Geᵢ migration in zinc-blende ZnS (neutral charge state) was studied in DFT (r2SCAN) (remark: this method missed its lab check), where its migration barrier in all three dimensions equals 0.71 eV.
orthorhombic LaYO₃(110) surface (Pnma, No. 62) was studied in DFT (r2SCAN), where its surface formation energy equals 1.32 J/m².
Within r2SCAN and HSE06, Ba₇Bi(BO₃)₆ (R3̄, No. 148) is found to have a frequency of the strongest IR mode of 1132 cm^-1, an infrared intensity I_IR of the strongest IR-active phonon of 7691 km/mol, a combined IR intensity of all vibrational modes of 24061 km/mol and a highest polar LO phonon frequency of 1329 cm^-1.
MnTh₂N₃ (Immm, No. 71) was studied in DFT (r2SCAN), where its Bader partial charge averaged over Mn sites equals 0.85 e, its Bader partial charge averaged over Th sites equals 2.20 e and its Bader partial charge averaged over N sites equals -1.75 e.
Within r2SCAN+rVV10, KZnInBr₄ (P2₁/m, No. 11) is found to have a potassium 3p occupation number per atom of 6.0, an occupied K 3p band center relative to the valence band maximum of -12.74 eV, a zinc 3d occupation number per atom of 10, an occupied Zn 3d band center relative to the valence band maximum of -6.09 eV, an indium 5s occupation number per atom of 2.0 and an occupied In 5s band center relative to the valence band maximum of -2.05 eV.
SbOF (P2₁, No. 4) was studied in SevenNet-l3i5+D3(BJ) (machine-learned potential), where its highest zone-center phonon frequency of the computed cell equals 666.9 cm^-1.
Within r2SCAN+rVV10 with HSE06 band edges, a tetragonal CdZnTe₂(100) [zincblende (110)]/perovskite CaSnO₃(100) stack is found to have a VBM of CdZnTe₂ relative to CaSnO₃ of 2.32 eV and a CBM of CdZnTe₂ relative to CaSnO₃ of -0.36 eV.
Within DSH, K2TlCl3 (Immm) (+0.5% biaxial strain in the (100) plane) is found to have a theoretical E_g of 6.58 eV.
Within r2SCAN+rVV10 with HSE06 band edges, P4/mbm V3B2(110) on F-43m BN(110) (remark: this method failed a lab check: a barrier's change between two metals on one substrate) is found to have an electron Schottky barrier of 3.01 eV and a hole Schottky barrier of 2.79 eV.
Sc₂OsNi (P4/mmm, No. 123) was studied in DFT-PBEsol, where its lowest zone-center optical phonon frequency (negative if imaginary) equals 148.3 cm^-1.
Within r2SCAN+rVV10, glassy Al₀.₄₃Mg₀.₂₃Si₀.₁₈B₀.₁₆O₀.₆₃₃N₀.₅₆₁ (remark: a learned potential made the glass) is found to have a harmonic heat capacity at 100 K of 0.234 J g⁻¹ K⁻¹, a harmonic heat capacity at 150 K of 0.410 J g⁻¹ K⁻¹, a harmonic heat capacity at 200 K of 0.565 J g⁻¹ K⁻¹, a harmonic heat capacity at 250 K of 0.694 J g⁻¹ K⁻¹, a harmonic heat capacity at 300 K of 0.799 J g⁻¹ K⁻¹ and a harmonic heat capacity at 400 K of 0.951 J g⁻¹ K⁻¹.
Within DFT (LDA), Ba₄SSe₃ (R3̄m, No. 166) is found to have a theoretical E_g of 1.85 eV.